Computed values

Q: What does r²SCAN give for ZnCuPdTi (F-43m, no. 216)?
A: The shear modulus is 39.3 GPa, the Young's modulus is 109 GPa, the Poisson ratio is 0.38, the density is 8.39 g/cm³, the hydrostatic bulk modulus is 156 GPa and the universal anisotropy index is 4.2.

Q: What does r2SCAN+rVV10 give for SnAg₂BaTe₃S (P1, no. 1)?
A: The shear modulus is 11.0 GPa, the Young's modulus is 29.5 GPa, the Poisson ratio is 0.34, the density is 5.87 g/cm³, the hydrostatic bulk modulus is 29.8 GPa and the universal anisotropy index is 3.7.

Q: What does r2SCAN+rVV10 give for CrIn15Sb8P8 (C2)?
A: The shear modulus is 24 GPa and the Young's modulus is 62 GPa.

Q: What does r2SCAN+rVV10 give for zinc tin arsenide (ZnSnAs₂) (R3m, no. 160)?
A: The shear modulus is 33.0 GPa, the Young's modulus is 84.0 GPa, the Poisson ratio is 0.27, the density is 5.55 g/cm³, the hydrostatic bulk modulus is 61.7 GPa and the universal anisotropy index is 0.65.
Experiment gives ZnSnAs2 (I-42d) a Young's modulus of 97.7 GPa. Experiment gives ZnSnAs2 (chalcopyrite, I-42d) a density of 5.53 g/cm³ (pycnometric).